{"formula": "monoclinic Ni2VTeSe2", "sg": "P21/m", "xc": "r²SCAN+rVV10", "volume of the conventional unit cell [Å³]": 241.8, "number of atoms in the cell": 12}
{"formula": "tetragonal magnesium yttrium lutetium oxide (MgYLuO4)", "sg": "I4mm", "xc": "SevenNet-0 (machine-learned potential)", "conventional cell volume [Å³]": 168.2, "number of formula units Z": 2}